r2SCAN+SOC predicts that CaMgIn [Pnma] has a cell volume (Z = 4) of 329.9 Å³.
r²SCAN predicts that AlB2-type zirconium boride has a unit cell volume of 30.87 Å³ and a number of formula units Z of 1.
PBE+D3 predicts that Hg3STe2 [P3m1] has a volume of the conventional unit cell of 194.1 Å³, a number of formula units Z of 1 and a volume per atom of 32.34 Å³.
r2SCAN+rVV10 predicts that ScLa2FeO6 [R-3] (remark: not the ground state) has a volume of the conventional unit cell (hexagonal axes) of 378.2 Å³ and a number of formula units Z of 3.
r²SCAN predicts that Y2GeWO8 [I-4] has a conventional cell volume of 286.6 Å³, a number of formula units Z of 2 and a volume per atom of 11.94 Å³.
r²SCAN gives Ca2Sn [Pnma] a conventional cell volume of 382.8 Å³ and a number of formula units Z of 4.
rev-vdW-DF2 gives GaB3N2P2 [P3m1] a volume of the conventional unit cell (8 atoms) of 113.0 Å³ and a volume per atom of 14.12 Å³.
r²SCAN predicts that Na2BaPtH8 [P-3m1] has a unit cell volume of 157.0 Å³ and a number of formula units Z of 1.
GGA-PBE predicts that Al4ZrC4 [P-3m1] has a unit-cell volume (Z = 2) of 215.0 Å³.
r²SCAN predicts that BaPt2Zn [R-3m] has a unit cell volume (hexagonal axes) of 286.6 Å³ and a number of formula units Z of 3.
GGA-PBE predicts that orthorhombic perovskite samarium scandium oxide has a volume of the unit cell of 258.6 Å³ and a number of atoms in the cell of 20.
MACE-MPA-0 (machine-learned potential) predicts that BaZnO2 [P3121] has a cell volume of 211.7 Å³, a number of atoms in the cell of 12 and a volume per atom of 17.64 Å³.
PET-OMat-S (machine-learned potential) gives Ti2NbMn3 [P4/mmm] a volume of the conventional unit cell (Z = 1) of 82.15 Å³ and a volume per atom of 13.69 Å³.
MACE-MPA-0 (machine-learned potential) predicts that olivine-type beryllium aluminium oxide has a unit-cell volume of 234.8 Å³ and a number of formula units Z of 4.
r²SCAN gives Hf3ZrSi2Te2 [P3m1] a cell volume of 173.6 Å³ and a number of formula units Z of 1.
PET-MAD-S 1.6 (machine-learned potential) predicts that CsLaO2 [R-3m] has a cell volume (hexagonal axes) of 252.5 Å³ and a number of atoms in the cell of 12.